Task: estimate the r2SCAN+rVV10 result for YSr5Te6 (C2/m).
Answer: stiffness matrix element C44 36.2 GPa, stiffness matrix element C55 36.0 GPa, stiffness matrix element C66 26.5 GPa, stiffness matrix element C15 -13.4 GPa, stiffness matrix element C25 13.9 GPa and stiffness matrix element C35 0.1 GPa

Task: estimate the r2SCAN+U result for MnNaRb2O4 (P21/m).
Answer: stiffness matrix element C11 56.6 GPa, stiffness matrix element C12 5.4 GPa, stiffness matrix element C13 30.2 GPa, stiffness matrix element C22 74.5 GPa, stiffness matrix element C23 23.6 GPa and stiffness matrix element C33 78.1 GPa

Task: estimate the DFT-r2SCAN result for Mg2CuLaS4 (Cmcm).
Answer: stiffness matrix element C11 163 GPa, stiffness matrix element C12 47.1 GPa, stiffness matrix element C13 51.0 GPa, stiffness matrix element C22 136 GPa, stiffness matrix element C23 56.8 GPa and stiffness matrix element C33 115 GPa

Q: What does DFT-r2SCAN give for RhLa3Si2 (Pnma)?
A: The stiffness matrix element C11 is 103 GPa, the stiffness matrix element C12 is 41.9 GPa, the stiffness matrix element C13 is 44.4 GPa, the stiffness matrix element C22 is 105 GPa, the stiffness matrix element C23 is 55.3 GPa and the stiffness matrix element C33 is 64.5 GPa.